DFT results

Task: estimate the rSCAN result for B2 LaZn.
Answer: cell volume V 52.66 Å³ and number of formula units Z 1

Q: What does r²SCAN give for Mg3O2Se (P-3m1)?
A: The cell volume V is 75.83 Å³, the number of atoms in the cell is 6 and the volume per atom is 12.64 Å³.

Task: estimate the PBEsol result for Hf3Se (Cmcm).
Answer: cell volume V 311.3 Å³ and number of formula units Z 4

Task: estimate the PBEsol result for scheelite-type calcium selenate.
Answer: cell volume V 296.1 Å³ and number of atoms in the cell 24